First-principles data

formula	space group	theory	absolute local spin moment on Ni including SOC [Bohr magnetons]	net μ_spin (SOC) [μB per formula unit]
NiRh3Ir12	No. 123	r²SCAN	0.79	1.86